| Compound | Space group | Functional | Result |
|---|---|---|---|
| MnFeSe2 | P-4m2, No. 115 | DFT-LDA | unit cell volume 66.86 Å³; number of formula units Z 1 |
| MnCoAl | P4/nmm, No. 129 | MACE-MPA-0 (machine-learned potential) | unit cell volume (6 atoms) 68.97 Å³ |
| HgCd3Se2Te2 | Cmm2 | DFT (PBEsol) | unit cell volume 498.9 Å³; number of formula units Z 2 |
| 2H-MoTe2 | P63/mmc | vdW-DF3-opt2 | unit cell volume 151.1 Å³; number of atoms in the cell 6; volume per atom 25.18 Å³ |
| SmPd2Al3 | P6/mmm, No. 191 | DFT-LDA | unit cell volume (Z = 1) 102.2 Å³; volume per atom 17.04 Å³ |
| niobium tetrafluoride | I4/mmm, No. 139 | DFT-LDA | unit cell volume (10 atoms) 120.6 Å³ |
| zirconium silicate | P-3m1, No. 164 | RPBE | unit cell volume 278.8 Å³; number of formula units Z 2; volume per atom 23.23 Å³ |
| CsRbI2 | P-3m1, No. 164 | DFT (PBEsol) | unit cell volume 208.5 Å³; number of formula units Z 1 |
| YScCuZn | P4/nmm, No. 129 | DFT (PBEsol) | unit cell volume 152.4 Å³; number of formula units Z 2 |
| CoNi | R-3m, No. 166 | r2SCAN meta-GGA | unit cell volume (hexagonal axes) 63.60 Å³; number of formula units Z 3 |
| RbGeH3 | R3m | r²SCAN+rVV10 | unit cell volume (hexagonal axes) 261.3 Å³; number of formula units Z 3 |
| Zr2Ti4Co3C3 | C2/c, No. 15 | r2SCAN meta-GGA | unit cell volume 628.8 Å³; number of formula units Z 4 |
| CoCu3Al | I4mm, No. 107 | EAM (force field) | unit cell volume 127.6 Å³; number of formula units Z 2 |
| LiY6Ag | P-6m2 | r2SCAN meta-GGA | unit cell volume 229.5 Å³; number of atoms in the cell 8; volume per atom 28.69 Å³ |
| BaAl2ZrO6 | P2_1/c, No. 14 | r2SCAN meta-GGA | unit cell volume (Z = 2) 273.3 Å³; volume per atom 13.66 Å³ |
| RbGaF3 | P-1 | DFT (PBEsol) | unit cell volume (10 atoms) 189.4 Å³; volume per atom 18.94 Å³ |
| Pd3Bi | Pmmn | r2SCAN meta-GGA | unit cell volume (8 atoms) 138.2 Å³ |
| Ca2FeTaO6 | P4/mmm, No. 123 | SevenNet-0 (machine-learned potential) | unit cell volume (10 atoms) 126.0 Å³ |
| LuCuS2 | P63mc | r2SCAN meta-GGA | unit cell volume 155.2 Å³; number of formula units Z 2 |
| ZrW2CrN2 | P4mm, No. 99 | r2SCAN meta-GGA | unit cell volume (Z = 1) 72.02 Å³ |
| C14H10Cu2N6O | Pc, No. 7 | r²SCAN+rVV10 | unit cell volume (Z = 2) 759.7 Å³; volume per atom 11.51 Å³ |
| TaGe | F-43m, No. 216 | LAK | unit cell volume (8 atoms) 206.5 Å³ |
| HgZnSe2 | P3m1, No. 156 | DFT-LDA | unit cell volume 99.16 Å³; number of formula units Z 1; volume per atom 24.79 Å³ |
| Tl2MgF4 | I4/mmm | r2SCAN meta-GGA | unit cell volume 228.5 Å³; number of formula units Z 2 |